{"compound": "Zn₅S₃SeTe", "space_group": "#160", "system": "(101̄0) in-plane biaxial strain of -1.5%", "method": "r²SCAN", "out-of-plane strain normal to (101̄0) [%]": 1.201}